Computed values

formula  symmetry  case  theory  remark  result
BaCo4InO7  P1  (010) surface, ending in Co over O and BaCoInO, from the bulk band edges  r²SCAN+U  -  CBM depth below vacuum 3.36 eV
Sn3(PO4)F3  R3  -  DFT (r2SCAN)  -  shortest P–O distance 1.54 angstrom; shortest Sn–F distance 2.08 angstrom
Li3MnTi2S6  C2/m  -  r²SCAN+SOC  -  MAE per unit volume 0.0083 MJ/m³; magnetic anisotropy energy (MAE) 0.010 meV per magnetic atom
ordered SiTe1.5S0.5  Cm  -  r²SCAN+SOC  The undoped crystal's own electrons and holes change the coefficient by 10 μV/K or more up to 10¹⁹ per cm³ at 900 K, and the second set's often at heavier doping and lower temperature too. Those values hang on the gap, and on giving electrons and holes the same relaxation time. r2SCAN usually makes a gap too narrow. HSE06 gives these bands a gap of 1.38 eV  600 K intrinsic carrier concentration 1.4e+16 cm⁻³; 900 K intrinsic carrier concentration 5.3e+17 cm⁻³
Na2CuF4  P21/c  -  r²SCAN shifted to the HSE06 gap  -  long-wavelength index of refraction 1.40; electronic part of the relative permittivity (εel) 1.97; refractive index n (λ = 589 nm) 1.41; optical birefringence (λ → ∞) 0.041; birefringence Δn at 589 nm 0.044; νd 77
YB4(100) (P4/mbm)/Co2B(110) (I4/mcm)  -  -  r²SCAN+rVV10  -  separation work 3.78 J/m^2; shortest interatomic distance across the interface 1.99 angstrom; contact potential difference Φ(YB4) − Φ(Co2B) -1.08 eV
In3Al2P3Sb2  R3m  shear strain of +1.5% between the [11-20] and [0001] directions  DFT (r2SCAN)  -  lowest optical-branch frequency at the BZ center (negative for an imaginary mode) 30.36 cm⁻¹
Y2S3  Pnma  -  DFT (r2SCAN)  -  bulk modulus B 83 GPa
HoNiB4 (110)  I4/mmm  top layer B, then Ho and, on the other side, top layer B, then Ni  DFT (r2SCAN)  -  γ_avg 2.58 J/m^2; directionally averaged mean tensile surface stress f 1.7 N/m
CaCu5-type LaCo5  -  double counting: fixed, kelvin: 600  PBEsol+DMFT at 600 K with a fixed double counting  -  proportion of states on the magnetic ions at the poorer edge of the DMFT band gap, defined as 0 if the gap is absent or set by a broad band 0.00 %; mean long-time local moment on cobalt in dynamical mean-field theory 0.80 Bohr magnetons
MgSiAsP  I212121  -  r²SCAN+rVV10  -  static relative permittivity 10.4
C9H5N  P-1  -  r²SCAN+rVV10  -  avg. Bader charge (C) 0.07 e; avg. Bader charge (N) -1.30 e
Ti2PdZn  I4/mmm  -  DFT (r2SCAN)  -  formation energy from the elements -0.36 eV per atom
Li2BeSiO4  C2221  -  hybrid DFT (HSE06)  -  computed minimum vertical gap between the valence and conduction bands 7.69 eV; computed band gap with SOC 7.69 eV
AlTe  Fmm2  -  r²SCAN+rVV10  elastically unstable  ρ 4.05 g/cm³
orthorhombic Ca2Ge  -  Na_Ca, 4c site at fractional coordinates (0.02, 0.25, 0.18), growth optimized for forming this defect  r²SCAN with HSE06 band edges  -  formation energy E_f of the defect with charge 0 for a Fermi level at the top of the valence band 0.48 eV; formation energy E_f of the defect with charge -1 for a Fermi level at the top of the valence band 0.49 eV
K2Ti2O3Se2  C2/m  -  DFT (r2SCAN)  -  E_hull 60 meV/atom; atomisation energy per atom 5.09 eV per atom; ρ 3.46 g/cm³
La2S2Te  Immm  -  DFT (r2SCAN)  -  V/N 36.2 Å³ per atom
Ca2La4As3N2  I4/mmm  -  r²SCAN+rVV10  -  real part of the dielectric constant at a wavelength of 633 nm 9.9; ε2 at 633 nm 5.3
Cs2HgZn2H6  P-1  -  DFT (r2SCAN)  -  mh* (18° from a*) 0.61 m_e; hole mass along an axis tilted 6° from [01−1] 0.64 m_e; hole mass along an axis tilted 6° from [1−1−1] 5.3 m_e
Mg5Zr  P-1  -  DFT (r2SCAN)  -  formation energy from the elements 0.04 eV per atom
Ba2RhTaO6  P63/mmc  -  DFT (r2SCAN)  -  shear modulus μ 80.5 GPa; Young's modulus E 206 GPa; lateral contraction ratio ν 0.28; ρ 7.90 g/cm³; B 156 GPa; elastic anisotropy index Aᵁ 0.01
Ca5MgGa2  I4/mcm  -  DFT (r2SCAN)  -  smallest gallium–gallium separation d_min 2.62 angstrom; shortest Ca–Ga distance 3.15 angstrom; shortest Ca–Mg distance 3.49 angstrom
Eu4AmO(BO3)3  Cm  -  DFT (r2SCAN)  -  site-projected magnetic moment of Am 5.82 Bohr magnetons
galenobismutite (PbBi2S4)  -  -  hybrid DFT (HSE06)  -  computed minimum vertical gap between the valence and conduction bands 1.64 eV; computed band gap with SOC 1.07 eV; computed Eg^dir (with SOC) 1.18 eV